Computed values

DFT-PBEsol gives the (11-20) surface of Ga2Al3As5 (space group Cm) (8.0 Å film) a surface ionisation energy of 5.23 eV. DFT-PBEsol predicts that LaPtSi3 (space group I4mm) has a mass per unit volume of 7.72 g/cm^3 and an electronic DOS g(EF) of 0.29 per eV per atom. r²SCAN+rVV10 predicts that tetragonal Cu1 La1 P2 (space group I4/mmm, tetragonal) has a max. eigenvalue of the ωp tensor of 5.72 eV and a middle plasma frequency divided by the lowest of 5.7. PBEsol+DMFT at 600 K gives rhombohedral Cs3 O8 Ru2 (space group R-3m, rhombohedral) (double counting: following, kelvin: 600) a magnetic-ion character at the poorer band edge in DMFT, set to 0 if gapless or if a wide band determines the gap of 0.0 %. r²SCAN+rVV10 predicts that tetragonal Ba2 O1 Te1 (space group P4/nmm, tetragonal) has a mass per unit volume of 5.47 g/cm^3, an E_compound − E_competing phases of -47 meV per atom and an E_coh per atom of 4.97 eV/atom. PBE+D3(BJ) gives a 2D sheet of I1 N1 Nb1 (two layers, parallel, I over I) a cell length a of 3.350 Å, a mean nearest-neighbour (NN) spacing of 2.351 Å, a thickness between the outermost atoms of 20.33 Å and a center-to-center interlayer distance of 12.10 Å. DFT-r2SCAN predicts that Sr2ZrReO6 (space group P21/c) has a mass per unit volume of 6.88 g/cm^3 and an E_coh per atom of 6.34 eV/atom. DFT-PBE predicts that tetragonal Ag1 Al1 Cu1 Nb1 (space group P4mm, tetragonal) has a calculated VBM–CBM gap of 0.00 eV.